Simulation summary

Crystal; Symmetry; Functional; Result
Sr2MgPd4Sn3; P-4m2; r2SCAN meta-GGA; unit-cell volume (10 atoms) 230.0 Å³
Ga5Al3N8; P3m1; PET-MAD-S 1.6 (machine-learned potential); "unit cell volume 176.3 Å³; number of formula units Z 1"
Dy5CoSb2; Pnma; r2SCAN+rVV10; "unit-cell volume (32 atoms) 821.4 Å³; volume per atom 25.67 Å³"
La2Y3ScTe6; C2/m; r2SCAN+rVV10; "unit cell volume (Z = 2) 717.8 Å³; volume per atom 29.91 Å³"
B1 SrS; -; r2SCAN meta-GGA; "volume of the conventional unit cell (8 atoms) 221.3 Å³; volume per atom 27.66 Å³"
CIN; Pmmn; rVV10; volume of the conventional unit cell (Z = 2) 153.6 Å³
W3Ge4; I4/mmm; DFT (PBEsol); "cell volume V 209.4 Å³; number of formula units Z 2; volume per atom 14.96 Å³"
CaZnSbH; R-3m; MACE-MPA-0 (machine-learned potential); cell volume V (hexagonal axes, 24 atoms) 501.6 Å³
CaFAt; P4/nmm; r2SCAN+D3(BJ)-ATM; "unit-cell volume 153.6 Å³; number of formula units Z 2"
NiTa2O6; P-1; DFT (PBEsol); "unit cell volume 328.2 Å³; number of formula units Z 3; volume per atom 12.15 Å³"
Cd2ZnTe3; I-4m2; vdW-DF2; unit-cell volume (Z = 2) 446.3 Å³
MoWO5; Amm2; DFT (PBEsol); "cell volume 182.6 Å³; number of atoms in the cell 14; volume per atom 13.04 Å³"
Si2CGe; R3m; DFT (PBE); "volume of the unit cell (hexagonal axes, Z = 3) 194.7 Å³; volume per atom 16.23 Å³"
Ti3NbSi2Ge2; Pmmm; r2SCAN meta-GGA; "volume of the unit cell (Z = 1) 124.6 Å³; volume per atom 15.58 Å³"
Ti5NiSb3; P63/mcm; r2SCAN meta-GGA; "cell volume V (Z = 2) 312.1 Å³; volume per atom 17.34 Å³"
SrZrO2Te; P4mm; DFT (PBEsol); unit cell volume (Z = 1) 104.6 Å³